DFT results

According to r2SCAN+U+rVV10, rhombohedral BiNi2TiO6 [R-3, no. 148] has a calculated VBM–CBM gap of 1.58 eV. According to r2SCAN+rVV10, tetragonal AgCuHgGeTe4 [I-4, no. 82] has a Cu–Te nearest-neighbor distance of 2.54 Å, a Ge–Te nearest-neighbor distance of 2.63 Å, an Ag–Te nearest-neighbor distance of 2.74 Å and a Hg–Te nearest-neighbor distance of 2.85 Å. At the r²SCAN level, orthorhombic Eu2AgSi3 [Fddd, no. 70] shows an average interband dielectric loss factor ε″ over the 800–2500 nm band of 18. At the HSE06+SOC level, holes in tetragonal Ag2BeGeS4 [I-4, no. 82] shows a S at carrier concentration 1e+18 cm⁻³ and T = 300 K of 679 μV K⁻¹, a S at carrier concentration 1e+19 cm⁻³ and T = 300 K of 483 μV K⁻¹, a S at carrier concentration 1e+20 cm⁻³ and T = 300 K of 303 μV K⁻¹ and a S at carrier concentration 1e+21 cm⁻³ and T = 300 K of 145 μV K⁻¹. According to r²SCAN, tetragonal La5Al2Bi [I4/mcm, no. 140] has a plasma energy of 1.75 eV, a vF,rms of 2.11 ×10⁵ m/s, a product of resistivity and mean free path of 37.5 ×10⁻¹⁶ Ω m², a lowest Drude plasma frequency of 1.58 eV, a largest principal plasma frequency of 1.84 eV and a resistivity–mean free path product along the best axis of 33.7 ×10⁻¹⁶ Ω m². At the r²SCAN level, orthorhombic CdHfO3 [Pnma, no. 62] shows an effective mass of electrons of 0.35 m_e. At the r2SCAN+rVV10 with HSE06 band edges level, GaAs(110) on a ZnSnAs2(110) substrate (remark: not checked against measurements) shows a VBM of the film relative to the substrate of -0.10 eV and a CBM of the film relative to the substrate of 0.56 eV. According to LDA, PtIn4 [Pm-3m] has a calculated VBM–CBM gap of 0.00 eV. At the r2SCAN+rVV10 with HSE06 band edges level, a N_S center in rhombohedral Bi2Se2S [R3m, no. 160] (in the growth regime where the defect forms most readily) shows an E_form at the VBM (q = +3) of 2.17 eV, an E_form at the VBM (q = +2) of 2.83 eV, an E_form at the VBM (q = +1) of 3.40 eV and an E_form at the VBM (q = -1) of 3.48 eV. According to r²SCAN, orthorhombic BaAu2Si2 [Fddd, no. 70] has an ε2 at 3 eV excluding the intraband (Drude) term of 11 and an ε2 at 5 eV excluding the intraband (Drude) term of 5.8. According to r²SCAN, Y4NiAl12 [Im-3m] has a plasma energy of 3.21 eV, a vF,rms of 4.75 ×10⁵ m/s and a product of resistivity and mean free path of 24.9 ×10⁻¹⁶ Ω m². At the r²SCAN level, La3YGe2 [Immm] shows a Vzz(Y) of 10.6 ×10²¹ V/m², an electric field gradient asymmetry η at the yttrium nucleus of 0.68, a Vzz(Ge) of 3.24 ×10²¹ V/m², an electric field gradient asymmetry η at the germanium nucleus of 0.90, an absolute value of the nuclear quadrupole coupling constant of germanium of 15.3 MHz and a Ge NQR frequency ν_NQR (highest line) of 2.38 MHz.